Computed values

| crystal | symmetry | case | method | maximum first-shell bond length around tellurium [Å] | εzz (z normal to the (010) plane) [%] |
|---|---|---|---|---|---|
| Ba4Pd4Te3Se | Imm2 | +1% biaxial strain in the (010) plane | r²SCAN | 2.767 | -0.763 |